Computed values

* Sr7V4Te12O41 (P-1): r²SCAN shifted to the HSE06 gap RI at 589 nm (vibration direction 36° from b) 2.01, principal refractive index at 589 nm (45° from a) 2.04, index of refraction at 589 nm for light polarized 8° from the c-axis 2.11
* NdRh3C (Pm-3m): DFT (r2SCAN) elastic constant C$_{11}$ 293 GPa, elastic constant C$_{12}$ 157 GPa, elastic constant C$_{44}$ 72.3 GPa